Computed values

- hexagonal ZrNb<sub>2</sub>N<sub>3</sub> [P-6m2, hexagonal]: PET-OMAD-S (machine-learned potential) unit cell volume 130.1 Å³, number of atoms in the cell 12, volume per atom 10.84 Å³
- tetragonal CaLa<sub>2</sub>InN [P4/mmm, tetragonal]: PET-MAD-S 1.6 (machine-learned potential) volume of the conventional unit cell (5 atoms) 129.3 Å³
- CdAlGaTe4 [I-4]: DFT (PBEsol) volume of the unit cell (Z = 2) 442.6 Å³
- rhombohedral LiK<sub>2</sub>BiCl<sub>6</sub> [R3, rhombohedral]: DFT (PBEsol) conventional cell volume (hexagonal axes, 30 atoms) 816.9 Å³
- tetragonal InAlP<sub>2</sub> [P-4m2, tetragonal]: PET-OMat-S (machine-learned potential) conventional cell volume 93.71 Å³, number of formula units Z 1
- trigonal ZrSiGe<sub>2</sub> [P3m1, trigonal]: DFT-LDA unit cell volume (4 atoms) 96.56 Å³
- tetragonal Ti<sub>2</sub>NbN<sub>3</sub> [I4/mmm, tetragonal]: DFT (PBE) unit cell volume 120.2 Å³, number of atoms in the cell 12
- orthorhombic Sr<sub>2</sub>Cu<sub>2</sub>SnGe<sub>3</sub> [Amm2, orthorhombic]: optB88-vdW conventional cell volume 372.1 Å³, number of formula units Z 2